DFT results

HSE predicts that trigonal Sn7Ge4C (space group P3m1) has a theoretical band-gap energy of 0.0 eV.
rev-vdW-DF2 predicts that zinc-site magnesium in hexagonal Ca2Zn3Al (space group P63/mmc) (substituted fraction x = 1/18) has a DOS within ~0.4 eV of EF of 0.424 states/eV per atom.